rhombohedral CaPd4Ga2Al in R-3m by PET-MAD-S 1.6 (machine-learned potential) -> unit cell volume (hexagonal axes, 24 atoms) 406.4 Å³, volume per atom 16.93 Å³
trigonal MoTi2SnS8 in P3m1 by r²SCAN+rVV10 -> unit cell volume (Z = 1) 241.8 Å³
tetragonal SrCu2O4 in I4_1/a by PBEsol -> unit cell volume 334.1 Å³, number of formula units Z 4
La4MgAl2SiO12 in R-3 by r2SCAN -> unit cell volume (hexagonal axes, Z = 3) 660.6 Å³
Mg5Au4Ge in P4/mmm by r2SCAN -> unit cell volume 177.9 Å³, number of formula units Z 1
trigonal AuInSeTe in P3m1 by TPSS -> unit cell volume (Z = 1) 126.0 Å³
hexagonal MgSc2HfO6 in P-6m2 by SevenNet-l3i5 (machine-learned potential) -> unit cell volume (10 atoms) 123.0 Å³
tetragonal Cs2MnAuCl6 in I4/mmm by r²SCAN+U+rVV10 -> unit cell volume (Z = 2) 548.4 Å³
Ba2ScSbO6 in Fm-3m by r²SCAN+rVV10 -> unit cell volume 550.4 Å³, number of atoms in the cell 40, volume per atom 13.76 Å³
Rh5Pb3 in Cmmm by HISS -> unit cell volume 266.7 Å³, number of atoms in the cell 16
rhombohedral Mg2Zn3S2Te3 in R3m by PET-MAD-S 1.6 (machine-learned potential) -> unit cell volume (hexagonal axes) 792.4 Å³, number of formula units Z 3
orthorhombic Ba4PCl5 in Immm by PBEsol -> unit cell volume (20 atoms) 690.2 Å³
trigonal PtThS2 in P3m1 by rev-vdW-DF2 -> unit cell volume 90.76 Å³, number of atoms in the cell 4
rhombohedral InAl2GaO6 in R3 by SevenNet-l3i5 (machine-learned potential) -> unit cell volume (hexagonal axes) 303.0 Å³, number of atoms in the cell 30
NaRhS2 in R-3m by r2SCAN -> unit cell volume (hexagonal axes) 211.0 Å³, number of atoms in the cell 12, volume per atom 17.58 Å³
triclinic CdGaAlTeS3 in P1 by r²SCAN+rVV10 -> unit cell volume 174.0 Å³, number of formula units Z 1, volume per atom 24.86 Å³